DFT results

orthorhombic Sr<sub>2</sub>Ga<sub>3</sub> (space group Fdd2) by r²SCAN → absorption of a small sphere in water (400 to 700 nm) 18 μm²/μm³, absorption of a small sphere in water (700 to 1350 nm) 5.0 μm²/μm³
Cd4TeS3 (space group R3m), holes by r²SCAN + SOC (remark: The undoped crystal's own electrons and holes change the coefficient by 10 μV/K or more up to 10¹⁹ per cm³ at 300 K, up to 10¹⁹ at 600 K and up to 10²⁰ at 900 K, and the second set's often at heavier doping and lower temperature too. Those values, of which some even have their sign reversed, hang on the gap, and on giving electrons and holes the same relaxation time. r2SCAN usually makes a gap too narrow. HSE06 gives these bands a gap of 0.37 eV) → Seebeck coefficient at 900 K (doping 1e+18 per cm³) -51 μV/K, Seebeck coefficient at 900 K (doping 1e+19 per cm³) -9 μV/K, Seebeck coefficient at 900 K (doping 1e+20 per cm³) 109 μV/K
amorphous Si75Mg16Sc9 oxynitride with 21% N by HSE06 (remark: a learned potential made the glass) → calculated gap with tail states 4.451 eV
MgZnS2 (space group P-4m2) by r²SCAN → formation energy -1.30 eV per atom
trigonal CsK<sub>3</sub>Au<sub>2</sub>H<sub>6</sub> (space group P-3m1) by r²SCAN shifted to the HSE06 gap → refractive index at 589 nm (across c) 1.94, refractive index at 589 nm (along c) 1.81
rhombohedral NaInS<sub>2</sub> (space group R-3m), holes by r²SCAN + SOC → Seebeck coefficient at 300 K (doping 1e+18 per cm³) 702 μV/K, Seebeck coefficient at 300 K (doping 1e+19 per cm³) 503 μV/K, Seebeck coefficient at 300 K (doping 1e+20 per cm³) 307 μV/K, Seebeck coefficient at 300 K (doping 1e+21 per cm³) 128 μV/K
monoclinic Ti<sub>5</sub>O (space group C2/c) by r²SCAN → magnetic moment 0.00 μB per atom
HgZn3S3Se (space group R3m) by PBEsol → elastic constant C13 45.81 GPa, elastic constant C33 128.8 GPa, elastic constant C44 23.32 GPa, Poisson's ratio (Hill average) 0.330, longitudinal speed of sound in a polycrystal 4.340 km/s, transverse speed of sound in a polycrystal 2.185 km/s
orthorhombic Ba<sub>2</sub>Au<sub>3</sub>In (space group Fmmm) by r²SCAN → colour CIELAB (L*) 79, colour CIELAB (a*) -3, colour CIELAB (b*) 7, colour CIELAB (C*) 7
hexagonal NbN (10-10)/SiC (110) (F-43m) interface by r²SCAN+rVV10 (remark: this method failed a lab check: work of separation) → work of separation 3.22 J/m²
orthorhombic Ba<sub>2</sub>LaGeS<sub>5</sub> (space group Cmc2<sub>1</sub>) by r²SCAN+rVV10 (remark: metallic, and in good metals electrons carry most of the heat) → bulk over shear modulus 1.92, longitudinal sound speed 4.10 km/s, transverse sound speed 2.27 km/s, mean sound speed 2.53 km/s, Debye temperature 249 K, minimum lattice thermal conductivity 0.53 W/(m K)
triclinic CsGeTaS<sub>5</sub> (space group P-1) by r²SCAN + SOC (remark: The undoped crystal's own electrons and holes change the coefficient by 10 μV/K or more up to 10¹⁸ per cm³ at 900 K, and the second set's often at heavier doping and lower temperature too. Those values hang on the gap, and on giving electrons and holes the same relaxation time. r2SCAN usually makes a gap too narrow. HSE06 gives these bands a gap of 1.70 eV) → undoped Seebeck coefficient (600 K) -726 μV/K, undoped Seebeck coefficient (900 K) -540 μV/K
rhombohedral Mg<sub>4</sub>IrZn<sub>2</sub> (space group R-3m) by r²SCAN → resistivity times mean free path along worst axis 32.9 ×10⁻¹⁶ Ω m²
tetragonal YFe<sub>2</sub>Al<sub>2</sub> (space group I4/mmm), spins ferromagnetic by PBEsol → calculated band gap 0.00 eV
C11H10N2O5S (space group P-1) by r²SCAN+rVV10 → energy above hull 301 meV/atom, cohesive energy 4.94 eV/atom, density 1.64 g/cm³
tetragonal MgHfWO<sub>6</sub> (space group P4<sub>2</sub>nm) by r²SCAN (remark: signs depend on the cell's orientation) → second-harmonic coefficient (d33) 2.68 pm/V, second-harmonic coefficient (d31) 0.34 pm/V